Simulation summary

With HSE06, we obtain for WCo in No. 51 (under biaxial strain of +1.5% in the (001) plane) a lowest zone-center optical phonon frequency (negative if imaginary) of 45.38 cm^-1. Calculations on In3AlPAs3 in No. 25 (at p = 1 GPa) with PET-MAD-S 1.6 (machine-learned potential) yield a lowest zone-center optical phonon frequency (negative if imaginary) of 50.57 cm^-1. Calculations on PdAu5 in Cmmm (on the lattice of NiAu5) with r²SCAN yield a lowest zone-center optical phonon frequency (negative if imaginary) of 78.24 cm^-1. Calculations on SrNiCl6 in No. 166 with PET-MAD-S 1.6 (machine-learned potential) yield a lowest zone-center optical phonon frequency (negative if imaginary) of -36.81 cm^-1. With r²SCAN, we obtain for KLaSnF6 in No. 143 a lowest zone-center optical phonon frequency (negative if imaginary) of 48.01 cm^-1, an orientationally averaged electronic relative permittivity ε_r,∞ of 2.747, a n_avg (long-wavelength limit, mean over directions) of 1.657 and a birefringence (n_e − n_o) of 0.033. Calculations on Hf2CuH2 in No. 139 with HSE06 (remark: doubtful: it relaxed to a cell whose proportions differ from the given one's by over 8%) yield a lowest zone-center optical phonon frequency (negative if imaginary) of 90.22 cm^-1. Calculations on PbZn5S4Te2 in Cm with PET-MAD-S 1.6 (machine-learned potential) yield a lowest zone-center optical phonon frequency (negative if imaginary) of 34.31 cm^-1. Calculations on LaAg2SnGe in No. 107 with PBEsol yield a lowest zone-center optical phonon frequency (negative if imaginary) of 40.60 cm^-1, a phonon resistivity ρ_ph perpendicular to c at T = 300 K of 17.98 μΩ-cm, an e-ph resistivity at 300 K (I ∥ c) of 23.32 μΩ-cm, a λ of 0.268 and an electron mean free path λ (300 K) of 13.15 nm. With PBEsol, we obtain for MgPtCu4 in F-43m a lowest zone-center optical phonon frequency (negative if imaginary) of 78.97 cm^-1, a λ of 0.252 and an electron mean free path λ (300 K) of 10.84 nm. Calculations on Hf5BN4 in No. 87 with PBEsol yield a lowest zone-center optical phonon frequency (negative if imaginary) of 127.2 cm^-1. Calculations on Ti3IrPdIn3 in No. 174 with PBEsol yield a lowest zone-center optical phonon frequency (negative if imaginary) of 76.71 cm^-1, a phonon resistivity ρ_ph perpendicular to c at T = 300 K of 173.0 μΩ-cm, an e-ph resistivity at 300 K (I ∥ c) of 81.74 μΩ-cm, a λ of 0.652 and an electron mean free path λ (300 K) of 2.166 nm. Calculations on Ca2LaTaO6 in No. 12 with r2SCAN+D3(BJ)-ATM yield a lowest zone-center optical phonon frequency (negative if imaginary) of -45.62 cm^-1, an orientationally averaged electronic relative permittivity ε_r,∞ of 4.121 and a n_avg (long-wavelength limit, mean over directions) of 2.030. With PBEsol, we obtain for chalcopyrite AgGaS2 a lowest zone-center optical phonon frequency (negative if imaginary) of 34.96 cm^-1. Calculations on AgCd2InS4 in No. 121 with PBEsol yield a lowest zone-center optical phonon frequency (negative if imaginary) of 43.23 cm^-1. With r²SCAN, we obtain for Zr2Se in P63/mmc (+0.5% biaxial strain in the (11-20) plane) a lowest zone-center optical phonon frequency (negative if imaginary) of 81.42 cm^-1. Calculations on TaCuAl in No. 129 with PBEsol yield a lowest zone-center optical phonon frequency (negative if imaginary) of 93.84 cm^-1. Calculations on Cd3Zn2Se4Te in No. 8 (at p = 2 GPa) with PET-MAD-S 1.6 (machine-learned potential) yield a lowest zone-center optical phonon frequency (negative if imaginary) of 35.56 cm^-1. Calculations on Rb2CdF2Cl2 in I4/mmm (at 3 GPa) with HSE06 yield a lowest zone-center optical phonon frequency (negative if imaginary) of 56.42 cm^-1. With rVV10, we obtain for Ti2SSe3 in C2/m (on the lattice of Hf2SSe3) a lowest zone-center optical phonon frequency (negative if imaginary) of -99.95 cm^-1. With HSEsol, we obtain for Ta3W2Ru in P4/mmm a lowest zone-center optical phonon frequency (negative if imaginary) of 80.66 cm^-1. With PBEsol, we obtain for Pb6SeTe5 in No. 12 a lowest zone-center optical phonon frequency (negative if imaginary) of 26.47 cm^-1, an average κ_L at 300 K of 1.258 W/(m·K) and a mean κ_lat of the monoisotopic crystal at T = 300 K of 1.260 W/(m·K). With PET-OMAD-S (machine-learned potential), we obtain for LaCu2Zn2 in I4/mmm (+1% biaxial strain in the (110) plane) a lowest zone-center optical phonon frequency (negative if imaginary) of 87.50 cm^-1. With rVV10, we obtain for In2PbBr6 in No. 146 a lowest zone-center optical phonon frequency (negative if imaginary) of 29.29 cm^-1. With vdW-DF, we obtain for YHBrI in No. 186 a lowest zone-center optical phonon frequency (negative if imaginary) of 13.00 cm^-1.